Calculated properties

According to r²SCAN+rVV10, (Al2O3)0.325(SiO2)0.371(HfO2)0.305 glass (remark: a learned potential made the glass) has a vibrational contribution to the entropy at room temperature of 1.83 k_B per atom and a zero-point vibrational energy (ZPVE) of 89.2 meV/atom.
At the PBEsol with the coupling to phonons level, rocksalt ZrN shows a γ of 2.58 mJ/(mol K²). In experiments on it, the Sommerfeld coefficient is 2.66 mJ/(mol K²) (nearly stoichiometric composition).
According to PBEsol+DMFT, Ti3Zn2Ge in P4/mmm, no. 123 has an electronic specific heat coefficient of 19.836 mJ/(mol K²).
According to r²SCAN, Fe3Co2Ir4 in C2/m, no. 12 has an E above hull of 104 meV/atom, a cohesive energy of the solid of 5.82 eV/atom, a density of states at the Fermi energy of 0.69 per eV per atom, a bare Sommerfeld coefficient of 14.67 mJ/(mol K²), a ρ of 15.07 g/cc and a heat of formation with spin-orbit effects included of -0.048 eV/atom.
According to r²SCAN, YIr3Si2 in Imma, no. 74 has an E above hull of 31 meV/atom, a cohesive energy of the solid of 6.85 eV/atom, a density of states at the Fermi energy of 0.23 per eV per atom, a bare Sommerfeld coefficient of 3.24 mJ/(mol K²), a ρ of 12.51 g/cc and a heat of formation with spin-orbit effects included of -1.019 eV/atom.
According to r²SCAN+rVV10, plumboselite (Pb3O2(SeO3)) in Cmc21 has a S_vib(50 K) of 46.8 J/(mol K), a S_vib(100 K) of 108.9 J/(mol K), a S_vib(200 K) of 205.2 J/(mol K), a S_vib(298 K) of 274.5 J/(mol K), a S_vib(600 K) of 415.8 J/(mol K) and a S_vib(1000 K) of 526.5 J/(mol K).
At the r²SCAN+rVV10 level, (In2O3)0.655(Ga2O3)0.164(ZnO)0.182 glass (remark: a learned potential made the glass) shows a vibrational contribution to the entropy at room temperature of 2.67 k_B per atom and a zero-point vibrational energy (ZPVE) of 61.5 meV/atom.
At the r²SCAN level, Hf2TiPtN in P4/mmm, no. 123 shows an E above hull of 98 meV/atom, a cohesive energy of the solid of 6.86 eV/atom, a density of states at the Fermi energy of 0.42 per eV per atom, a bare Sommerfeld coefficient of 4.95 mJ/(mol K²), a ρ of 13.1 g/cc and a heat of formation with spin-orbit effects included of -1.287 eV/atom.
At the r²SCAN+rVV10 level, La4GeAs2 in I-42d, no. 122 shows an E above hull of 14 meV/atom, a cohesive energy of the solid of 5.23 eV/atom, a density of states at the Fermi energy of 1.02 per eV per atom, a bare Sommerfeld coefficient of 16.87 mJ/(mol K²) and a ρ of 6.57 g/cc.
At the r²SCAN level, TiNbGeC in P-6m2, no. 187 shows an E above hull of 31 meV/atom, a cohesive energy of the solid of 6.39 eV/atom, a density of states at the Fermi energy of 0.62 per eV per atom, a bare Sommerfeld coefficient of 5.80 mJ/(mol K²) and a ρ of 6.79 g/cc.
According to r²SCAN, La2Pd4InGa in P-3m1, no. 164 has an E above hull of 29 meV/atom, a cohesive energy of the solid of 4.53 eV/atom, a density of states at the Fermi energy of 0.48 per eV per atom, a bare Sommerfeld coefficient of 8.96 mJ/(mol K²) and a ρ of 8.63 g/cc.
At the PBEsol+DMFT level, Hf2TiCoV4Ge4 in Amm2, no. 38 shows an electronic specific heat coefficient of 18.66 mJ/(mol K²).